Computed values

- RbSrBiCl₆ (P3̄1c, no. 163): r²SCAN+rVV10 density-of-states mass of conduction electrons 4.8 m_e, conduction-band effective DOS at 300 K 2.7e+20 cm⁻³, energy difference between the first and second conduction bands 0.00 eV, hole mass 25 m_e, hole DOS mass mdh 18 m_e, VB effective density of states at 300 K 1.9e+21 cm⁻³
- ternary skutterudite Rh2Ge3Se3 (R-3): DFT (r2SCAN) energy above the ground-state hull 0.0 meV per atom, cohesive energy 4.31 eV per atom, crystal density 6.92 g/cm^3 [measured: RhGe1.5Se1.5 (alloy, skutterudite-type, ordered anions, R-3): density 7.03 g/cm³ (298 K, X-ray density)]
- Sc₃GaO (Cmcm, no. 63): DFT (r2SCAN) Sc-3d N(EF) per eV per Sc atom 0.90, Ga-4s N(EF) per eV per Ga atom 0.017, Ga-4p N(EF) per eV per Ga atom 0.21, O-2p N(EF) per eV per O atom 0.021
- NH₄N₅ (Pcca, no. 54): r²SCAN+rVV10 average Bader volume of N 13.3 Å^3, average Bader volume of H 2.5 Å^3
- melt-quenched amorphous 45.2HfO₂-19.9Al₂O₃-17.1La₂O₃-17.8ZrO₂ (mol%): r²SCAN+rVV10 (remark: a learned potential made the glass; this method failed its lab check; its conductivities tend to be low) harmonic (Allen-Feldman) thermal conductivity at 600 K 0.918 W/m·K
- CsCa₂BiO₅ (Immm, no. 71): DFT (LDA) conduction-band effective mass 0.49 m_e
- LiBeBO₃ (P1̄, no. 2): DFT (r2SCAN) Fröhlich coupling constant α for electrons 1.94, Eb (electron polaron) 219 meV, polaron effective mass m*p (electron) 0.96 m_e, average LO phonon energy 108 meV
- VBr₂ (P3̄m1, no. 164), 300 K: r²SCAN+U+rVV10 50% quantile of the κL-weighted phonon frequency distribution 61 1/cm, 90% quantile of the κL-weighted phonon frequency distribution 102 1/cm
- Ca₂VO₄Cl (Pbcm, no. 57), 600 K: DFT (r2SCAN) 50% quantile of the κL-weighted phonon frequency distribution 77 1/cm, 90% quantile of the κL-weighted phonon frequency distribution 409 1/cm
- KSnHI2 (P21/m), on the lattice of KSnFI2: r²SCAN+rVV10 calculated VBM–CBM gap 2.7 eV
- MoP (P3m1, no. 156): LDA (VWN) DOS within ~0.4 eV of EF 0.419 states/eV per atom
- VCrNi₆ (Amm2, no. 38): DFT (r2SCAN) V-3d N(EF) per eV per V atom 0.84, Cr-3d N(EF) per eV per Cr atom 1.06, Ni-3d N(EF) per eV per Ni atom 0.72